{"compound": "Ti4SnO10", "space_group": "P-1, #2", "system": "valence-band holes", "method": "r2SCAN+SOC", "Seebeck coefficient S at T = 900 K and doping concentration 1e+18 cm⁻³ [uV/K]": 714, "Seebeck coefficient S at T = 900 K and doping concentration 1e+19 cm⁻³ [uV/K]": 516, "Seebeck coefficient S at T = 900 K and doping concentration 1e+20 cm⁻³ [uV/K]": 319, "Seebeck coefficient S at T = 900 K and doping concentration 1e+21 cm⁻³ [uV/K]": 138}
{"compound": "RhAsP", "space_group": "P21/c, #14", "system": "negative charge carriers (e⁻)", "method": "r2SCAN+SOC", "remark": "The undoped crystal's own electrons and holes change the coefficient by 10 μV/K or more up to 10¹⁹ per cm³ at 600 K and up to 10²⁰ at 900 K, and the second set's often at heavier doping and lower temperature too. Those values, of which some even have their sign reversed, hang on the gap, and on giving electrons and holes the same relaxation time. r2SCAN usually makes a gap too narrow. HSE06 gives these bands a gap of 0.87 eV", "Seebeck coefficient S at T = 900 K and doping concentration 1e+18 cm⁻³ [uV/K]": 212, "Seebeck coefficient S at T = 900 K and doping concentration 1e+19 cm⁻³ [uV/K]": 7, "Seebeck coefficient S at T = 900 K and doping concentration 1e+20 cm⁻³ [uV/K]": -402, "Seebeck coefficient S at T = 900 K and doping concentration 1e+21 cm⁻³ [uV/K]": -231}
{"compound": "(H3O)LiSO4", "space_group": "Pna21, #33", "system": "negative charge carriers (e⁻)", "method": "r2SCAN+SOC", "Seebeck coefficient S at T = 900 K and doping concentration 1e+18 cm⁻³ [uV/K]": -568, "Seebeck coefficient S at T = 900 K and doping concentration 1e+19 cm⁻³ [uV/K]": -371, "Seebeck coefficient S at T = 900 K and doping concentration 1e+20 cm⁻³ [uV/K]": -184}
{"compound": "double perovskite Cs2NaErCl6", "system": "negative charge carriers (e⁻)", "method": "r2SCAN+SOC", "Seebeck coefficient S at T = 900 K and doping concentration 1e+18 cm⁻³ [uV/K]": -770, "Seebeck coefficient S at T = 900 K and doping concentration 1e+19 cm⁻³ [uV/K]": -572, "Seebeck coefficient S at T = 900 K and doping concentration 1e+20 cm⁻³ [uV/K]": -375, "Seebeck coefficient S at T = 900 K and doping concentration 1e+21 cm⁻³ [uV/K]": -185}
{"compound": "zeolite Li-ABW (LiAlSiO4·H2O)", "system": "negative charge carriers (e⁻)", "method": "r2SCAN+SOC", "Seebeck coefficient S at T = 900 K and doping concentration 1e+18 cm⁻³ [uV/K]": -552, "Seebeck coefficient S at T = 900 K and doping concentration 1e+19 cm⁻³ [uV/K]": -355, "Seebeck coefficient S at T = 900 K and doping concentration 1e+20 cm⁻³ [uV/K]": -170}
{"compound": "TmAl3(BO3)4", "space_group": "R32", "system": "electrons", "method": "DFT-HSE06", "Seebeck coefficient S at T = 900 K and doping concentration 1e+18 cm⁻³ [uV/K]": -768, "Seebeck coefficient S at T = 900 K and doping concentration 1e+19 cm⁻³ [uV/K]": -570, "Seebeck coefficient S at T = 900 K and doping concentration 1e+20 cm⁻³ [uV/K]": -371, "Seebeck coefficient S at T = 900 K and doping concentration 1e+21 cm⁻³ [uV/K]": -172}
{"compound": "YScO2S", "space_group": "P4mm", "system": "holes", "method": "r2SCAN+SOC", "Seebeck coefficient S at T = 900 K and doping concentration 1e+18 cm⁻³ [uV/K]": 820, "Seebeck coefficient S at T = 900 K and doping concentration 1e+19 cm⁻³ [uV/K]": 622, "Seebeck coefficient S at T = 900 K and doping concentration 1e+20 cm⁻³ [uV/K]": 424, "Seebeck coefficient S at T = 900 K and doping concentration 1e+21 cm⁻³ [uV/K]": 229}
{"compound": "AgPdRhO4", "space_group": "Imma, #74", "system": "negative charge carriers (e⁻)", "method": "HSE06+SOC", "Seebeck coefficient S at T = 900 K and doping concentration 1e+18 cm⁻³ [uV/K]": -689, "Seebeck coefficient S at T = 900 K and doping concentration 1e+19 cm⁻³ [uV/K]": -534, "Seebeck coefficient S at T = 900 K and doping concentration 1e+20 cm⁻³ [uV/K]": -342, "Seebeck coefficient S at T = 900 K and doping concentration 1e+21 cm⁻³ [uV/K]": -168}
{"compound": "La3Cu3Sb4", "space_group": "I-43d, #220", "system": "negative charge carriers (e⁻)", "method": "HSE06+SOC", "Seebeck coefficient S at T = 900 K and doping concentration 1e+18 cm⁻³ [uV/K]": -134, "Seebeck coefficient S at T = 900 K and doping concentration 1e+19 cm⁻³ [uV/K]": -221, "Seebeck coefficient S at T = 900 K and doping concentration 1e+20 cm⁻³ [uV/K]": -152}
{"compound": "BaCu2SnS4", "space_group": "P3121", "system": "holes", "method": "r2SCAN+SOC", "remark": "The undoped crystal's own electrons and holes change the coefficient by 10 μV/K or more up to 10¹⁹ per cm³ at 900 K, and the second set's often at heavier doping and lower temperature too. Those values, of which some even have their sign reversed, hang on the gap, and on giving electrons and holes the same relaxation time. r2SCAN usually makes a gap too narrow. HSE06 gives these bands a gap of 1.60 eV", "Seebeck coefficient S at T = 900 K and doping concentration 1e+19 cm⁻³ [uV/K]": 473, "Seebeck coefficient S at T = 900 K and doping concentration 1e+20 cm⁻³ [uV/K]": 308, "Seebeck coefficient S at T = 900 K and doping concentration 1e+21 cm⁻³ [uV/K]": 138}
{"compound": "monoclinic lanthanum oxyorthosilicate", "system": "valence-band holes", "method": "HSE06+SOC", "Seebeck coefficient S at T = 900 K and doping concentration 1e+18 cm⁻³ [uV/K]": 756, "Seebeck coefficient S at T = 900 K and doping concentration 1e+19 cm⁻³ [uV/K]": 558, "Seebeck coefficient S at T = 900 K and doping concentration 1e+20 cm⁻³ [uV/K]": 361, "Seebeck coefficient S at T = 900 K and doping concentration 1e+21 cm⁻³ [uV/K]": 171}
{"compound": "CaGeF6", "space_group": "Fm-3m, #225", "system": "valence-band holes", "method": "HSE06+SOC", "remark": "The holes are so heavy that they may hop rather than move in bands, which the calculation assumes", "Seebeck coefficient S at T = 900 K and doping concentration 1e+18 cm⁻³ [uV/K]": 909, "Seebeck coefficient S at T = 900 K and doping concentration 1e+19 cm⁻³ [uV/K]": 711, "Seebeck coefficient S at T = 900 K and doping concentration 1e+20 cm⁻³ [uV/K]": 513, "Seebeck coefficient S at T = 900 K and doping concentration 1e+21 cm⁻³ [uV/K]": 314}